Calculated properties

ClHRb₂ (P4/mmm, No. 123); DFT (r2SCAN); incompressibility: 15 GPa
Hf₃N₈NbSc₃ (R-3m, No. 166); DFT (r2SCAN); incompressibility: 221 GPa